{"formula": "Ga1 In4 P2 Sb3", "sg": "R3m", "case": "under biaxial strain of +2.4% in the (0001) plane", "xc": "r2SCAN meta-GGA", "lowest q = 0 optical phonon frequency ν_opt (minus sign if imaginary) [cm⁻¹]": 28.94}
{"formula": "Cu2 Sn1 Te3", "sg": "Imm2", "case": "under biaxial strain of +2% in the (010) plane", "xc": "r2SCAN meta-GGA", "lowest q = 0 optical phonon frequency ν_opt (minus sign if imaginary) [cm⁻¹]": 48.79}
{"formula": "Mn2P", "sg": "P4/nmm", "xc": "PET-OMat-S (machine-learned potential)", "remark": "not the ground state", "lowest q = 0 optical phonon frequency ν_opt (minus sign if imaginary) [cm⁻¹]": 92.99}
{"formula": "CuCdGaS3", "sg": "Cm", "xc": "GGA-PBEsol", "lowest q = 0 optical phonon frequency ν_opt (minus sign if imaginary) [cm⁻¹]": 57.23}
{"formula": "Nb1 P2 Sc1", "sg": "R3m", "xc": "MACE-MPA-0 (machine-learned potential)", "lowest q = 0 optical phonon frequency ν_opt (minus sign if imaginary) [cm⁻¹]": 162.9}
{"formula": "Nb1 Pt3 Ta1", "sg": "Cmcm", "xc": "PET-OMAD-S (machine-learned potential)", "lowest q = 0 optical phonon frequency ν_opt (minus sign if imaginary) [cm⁻¹]": 67.20}
{"formula": "Au1 I4 Rb5", "sg": "I4/mmm", "xc": "GGA-PBEsol", "lowest q = 0 optical phonon frequency ν_opt (minus sign if imaginary) [cm⁻¹]": 13.00, "average high-frequency dielectric constant": 3.022, "n_∞ (orientational average)": 1.738, "birefringence (n_e − n_o)": -0.005}
{"formula": "C1 Ga1 V2", "sg": "P63/mmc", "case": "under biaxial strain of +3% in the (0001) plane", "xc": "HSE06 hybrid DFT", "lowest q = 0 optical phonon frequency ν_opt (minus sign if imaginary) [cm⁻¹]": 103.2}